Calculated properties

When Li6NI3 (space group P-3m1) is calculated with PBEsol+D3(BJ), the cell volume is 183.4 Å³ and the number of formula units Z is 1. When Cu₃Pt₁₂Fe (space group P4/mmm) is calculated with r2SCAN, the volume of the conventional unit cell is 231.7 Å³, the number of atoms in the cell is 16 and the volume per atom is 14.48 Å³. When GaZnAgSe₃ (space group Cm) is calculated with PBEsol, the volume of the unit cell is 284.0 Å³ and the number of formula units Z is 2. We ran optB86b-vdW on NiLaCa₂Sr (space group P4/mmm) and found that its volume of the conventional unit cell (Z = 1) is 175.7 Å³. When Zr₃LaSrLiO₉ (space group P3m1) is calculated with SevenNet-0 (machine-learned potential), the cell volume V is 221.6 Å³ and the number of atoms in the cell is 15. We ran vdW-DF-cx on orthorhombic perovskite barium metaplumbate and found that its cell volume (Z = 4) is 318.6 Å³ and its volume per atom is 15.93 Å³. When TiZrPbSe6 (space group R3) is calculated with vdW-DF3-opt2, the cell volume V (hexagonal axes, Z = 3) is 672.5 Å³ and the volume per atom is 24.91 Å³. We ran HSE06 on CdPb₃Te₃S (space group Pmmm) and found that its unit cell volume (8 atoms) is 248.6 Å³. When AlBAs2 (space group Amm2) is calculated with PBE+D4, the unit-cell volume (24 atoms) is 484.4 Å³ and the volume per atom is 20.18 Å³. We ran PET-OMat-S (machine-learned potential) on GaRbBr₂Cl (space group P1̄) and found that its unit cell volume is 386.5 Å³, its number of formula units Z is 2 and its volume per atom is 38.65 Å³. We ran optB88-vdW on WTeSe₄ (space group P2/m) and found that its unit-cell volume is 158.4 Å³ and its number of formula units Z is 1. When Al₂Ag₃La (space group P6/mmm) is calculated with HSE12s, the unit cell volume (6 atoms) is 123.8 Å³.